Calculated properties

According to r2SCAN+U, Ba2Ni(OH)6 (P21/c) has a compression modulus of 44 GPa.
At the r2SCAN+rVV10 level, Fm-3m CdO(100) on I4/mmm Sr2ZnN2(001) shows a work of separation of 1.14 J/m^2, a closest atomic contact across the interface of 2.42 Å and an interfacial dipole of 2.77 eV.
At the r2SCAN+U level, Ba2YFe3O8 (P4/mmm) shows an electron effective mass in the ab plane of 2.3 m₀ and an effective electron mass in the c direction of 25 m₀.
At the r2SCAN level, Nb3Si2 (P4/mbm) (at 300 K) shows a heat-carrier mean free path (median) of 82 nm, a median velocity of the phonons responsible for heat conduction of 3.1 km s⁻¹ and a median lifetime of the phonons responsible for heat conduction of 29 ps.